{"formula": "HfZrO4", "sg": "I4_1md, no. 109", "xc": "DFT (PBEsol)", "cell volume [Å³]": 525.2, "number of atoms in the cell": 48}
{"formula": "SrCu2GeS4", "sg": "P3_121, no. 152", "xc": "HSE06 hybrid DFT", "cell volume V (24 atoms) [Å³]": 504.2}
{"formula": "Li3TaSSe3", "sg": "R3m", "xc": "r2SCAN meta-GGA", "cell volume (hexagonal axes) [Å³]": 720.3, "number of atoms in the cell": 24}
{"formula": "Y3RhGa3Si2", "sg": "P-62m", "xc": "r2SCAN meta-GGA", "unit cell volume (9 atoms) [Å³]": 171.6}
{"formula": "Mg3ZnC4N8", "sg": "C2, no. 5", "xc": "PET-OMat-S (machine-learned potential)", "unit cell volume (32 atoms) [Å³]": 452.0}
{"formula": "HfTi3Si4", "sg": "Pmmm, no. 47", "xc": "PET-MAD-S 1.6 (machine-learned potential)", "volume of the conventional unit cell (8 atoms) [Å³]": 121.9}
{"formula": "WP2", "sg": "Cmc2_1, no. 36", "xc": "DFT (PBE)", "volume of the conventional unit cell [Å³]": 178.9, "number of atoms in the cell": 12}
{"formula": "Ti4Co7Ni", "sg": "P2/m, no. 10", "xc": "r2SCAN meta-GGA", "unit cell volume (Z = 1) [Å³]": 142.9}